Simulation summary

According to r2SCAN meta-GGA, AlCa2S5Sc [Cmc2_1] has a vibrational entropy at 50 K of 16.2 J/(mol K), a vibrational entropy at 100 K of 67.5 J/(mol K), a vibrational entropy at 200 K of 169.2 J/(mol K), a vibrational entropy at 298 K of 244.8 J/(mol K), a vibrational entropy at 600 K of 392.4 J/(mol K) and a vibrational entropy at 1000 K of 504.9 J/(mol K).
According to r²SCAN+rVV10, SbTe2 [Cmce] has an energy above the convex hull of 68 meV per atom, a cohesion energy of 2.64 eV per atom, a D(E_F) of 0.49 per eV per atom, a Sommerfeld parameter γ from the bare DOS at E_F of 3.48 mJ/(mol K²), a ρ of 6.63 g/cm3 and a spin-orbit-corrected formation energy per atom of -0.037 eV per atom.
At the PBEsol+DMFT level, ordered Ba0.5Sr0.5NbO3 [Imm2] (at the lattice parameters of BaSrTi2O6) shows a γ of 3.585 mJ/(mol K²).
According to r²SCAN, harmonic, at constant volume, AsMn3 [Cmcm] has a C_V(298 K) from r2SCAN harmonic phonons of 94.4 J/(mol K).
According to PBEsol+DMFT, Nb2N [I41/amd] has a γ of 3.879 mJ/(mol K²).
At the r²SCAN+U level, Ba2LaMoO6 [P2_1/c] shows a heat capacity at constant volume (50 K) of 60 J/(mol K), a heat capacity at constant volume (100 K) of 120 J/(mol K), a heat capacity at constant volume (200 K) of 184 J/(mol K), a heat capacity at constant volume (298 K) of 212 J/(mol K), a heat capacity at constant volume (600 K) of 238 J/(mol K) and a heat capacity at constant volume (1000 K) of 245 J/(mol K).
According to r2SCAN meta-GGA, B3C2Sc2 [Cmmm] has an energy above the convex hull of 44 meV per atom, a cohesion energy of 6.64 eV per atom, a D(E_F) of 0.28 per eV per atom, a Sommerfeld parameter γ from the bare DOS at E_F of 4.55 mJ/(mol K²) and a ρ of 3.35 g/cm3.
At the r2SCAN meta-GGA level, Mg2CdZnO4 [I-42m] shows a heat capacity at constant volume (50 K) of 26.4 J/(mol K), a heat capacity at constant volume (100 K) of 61.6 J/(mol K), a heat capacity at constant volume (200 K) of 121.6 J/(mol K), a heat capacity at constant volume (298 K) of 154.4 J/(mol K), a heat capacity at constant volume (600 K) of 186.4 J/(mol K) and a heat capacity at constant volume (1000 K) of 194.4 J/(mol K).